Computed values

formula  symmetry  method  result
La2MgZn4In3  P-4m2  r²SCAN  mean Bader charge (La) 1.45 e; mean Bader charge (Mg) 1.40 e; mean Bader charge (Zn) -0.65 e; mean Bader charge (In) -0.56 e
ReS2O9Cl  P-1  r²SCAN+rVV10  mean Bader charge (Re) 2.89 e; mean Bader charge (S) 3.97 e; mean Bader charge (Cl) -0.30 e; mean Bader charge (O) -1.17 e